First-principles data

DFT-r2SCAN predicts that Hf<sub>2</sub>Zn<sub>2</sub>In in P4/mbm, #127 has a shortest Zn–Zn distance of 2.47 Å, a distance between the nearest hafnium and zinc atoms of 2.72 Å and a distance between the nearest zinc and indium atoms of 2.94 Å.
a photovoltaic cell's simulation (drift-diffusion, with HSE06's gap and AMSET on r2SCAN's bands) predicts that Zn<sub>2</sub>SiTe<sub>4</sub> in I-4, #82 (light: 520, lifetime: 1, gap: HSE06, bands: semilocal) has an optical-to-electrical conversion efficiency under 520 nm laser irradiation of 33.5 %, a V<sub>oc</sub> under 520 nm laser irradiation of 0.97 V, a short-circuit current per unit incident power under 520 nm laser illumination of 416 mA/W and a fill factor under 520 nm laser illumination of 83 %.
DFT-HSE06 gives PuTiCl<sub>6</sub> in C2/m, #12 a calculated E<sub>gap</sub> of 2.48 eV.
DFT-HSE06 predicts that the (11-20) surface of TaWMo<sub>4</sub>Al<sub>2</sub> in R-3m, #166 (4.4 Å film) has a calculated E<sub>gap</sub> of 0.00 eV.
r2SCAN+rVV10 predicts that glassy germanium-selenium-sulfur (31 at.% Ge, 19 at.% Se and 50 at.% S) (remark: a learned potential made the glass) has a volumetric mass density of 3.03 g/cm3.
DFT (LDA) gives TlCrF<sub>6</sub> in R-3, #148 (-0.75% biaxial strain in the (0001) plane) a max. atomic spin moment m<sub>s</sub> of 2.340 Bohr magnetons, an E<sub>MAE</sub> (easy axis > 0) of -0.008 meV/atom, a magneto-crystalline anisotropy energy (MAE) per volume (positive values favour an easy axis) of -0.106 MJ/m³, an element-resolved orbital moment for the most magnetic element of -0.044 Bohr magnetons, an energy relative to the unstrained structure of 0.205 meV/atom and a direction-averaged in-plane stress σ<sub>ip</sub> (positive for tension) of -0.371 GPa.
DFT-r2SCAN predicts that CuAu4Zn7 in P-1 has a Cu 3d PDOS at E<sub>F</sub> (states/eV/Cu atom) of 0.060, an Au 5d PDOS at E<sub>F</sub> (states/eV/Au atom) of 0.056 and a Zn 3d PDOS at E<sub>F</sub> (states/eV/Zn atom) of 0.005.
DFT-HSE06 predicts that a pair made of an aluminum-for-hafnium substitution and a zirconium-for-hafnium substitution in baddeleyite-type hafnia (remark: the host may rearrange around Al_Hf–Zr_Hf(+1); shallow levels aren't counted) has a highest charge state in which the defect is stable of 1 e.